First-principles data

1. Ta2WB2 in P4/mbm, (100) surface: r2SCAN γ<sub>surf</sub> 3.93 J m⁻²
2. YSbSe<sub>3</sub> in Pnma, (1 0 0) surface: r2SCAN γ<sub>surf</sub> 0.21 J m⁻²
3. AgCs<sub>5</sub>O<sub>2</sub>Te in P4/mmm, (1 0 1) surface: r2SCAN γ<sub>surf</sub> 0.18 J m⁻²
4. Nb<sub>2</sub>TaO<sub>6</sub> in P4<sub>2</sub>/mnm, (1 0 0) surface: PBEsol (remark: perhaps lowered by a distortion) γ<sub>surf</sub> 1.14 J m⁻²